Task: estimate the r2SCAN meta-GGA result for Co₂Ni₅ (C2/c).
Answer: volume of the conventional unit cell (Z = 4) 296.0 Å³

Q: What does r2SCAN meta-GGA give for CaIr₂In₇ (I4/mmm)?
A: The volume of the conventional unit cell is 455.8 Å³ and the number of formula units Z is 2.

Task: estimate the AM05 result for B₃AsSb₂ (I4̄m2).
Answer: volume of the conventional unit cell (Z = 2) 199.9 Å³

Q: What does MACE-MPA-0 (machine-learned potential) give for Ni₃HgC (Pm3̄m)?
A: The volume of the conventional unit cell (5 atoms) is 57.65 Å³ and the volume per atom is 11.53 Å³.

Task: estimate the DFT (PBEsol) result for Y₃ZnAlIn (I4/mmm).
Answer: volume of the conventional unit cell 561.0 Å³, number of atoms in the cell 24 and volume per atom 23.37 Å³

Task: estimate the r2SCAN+U result for K2CoPdF6 (P-1).
Answer: volume of the conventional unit cell 143.6 Å³ and number of atoms in the cell 10

Task: estimate the DFT (PBEsol) result for AgAt (F-43m).
Answer: volume of the conventional unit cell (8 atoms) 292.4 Å³ and volume per atom 36.54 Å³

Task: estimate the r2SCAN+rVV10 result for Rb2CuCl4·2H2O (P42/mnm).
Answer: volume of the conventional unit cell (26 atoms) 448.2 Å³

Q: What does r2SCAN+rVV10 give for CuBi₂F₈ (C2/m)?
A: The volume of the conventional unit cell (22 atoms) is 307.6 Å³.

Task: estimate the SevenNet-0 (machine-learned potential) result for Li₃TaNb₂Co₃Al₃ (P1).
Answer: volume of the conventional unit cell 327.0 Å³ and number of formula units Z 2

Q: What does DFT (PBEsol) give for Cd₂HgMgSSe₃ (Pm)?
A: The volume of the conventional unit cell is 215.0 Å³ and the number of formula units Z is 1.

Task: estimate the DFT-LDA result for ZnGa2Se4 (P-42m).
Answer: volume of the conventional unit cell (7 atoms) 159.8 Å³